First-principles data

PBEsol+DMFT run on hexagonal AlCo3Zr2 (space group #194), (10-10) face, d_slab = 4.4 Å finished: Sommerfeld coefficient = 32.496 mJ/(mol K²)
PBEsol+DMFT run on orthorhombic GeRu5Sc6 (space group #71), (001) face, d_slab = 6.7 Å finished: Sommerfeld coefficient = 29.26 mJ/(mol K²)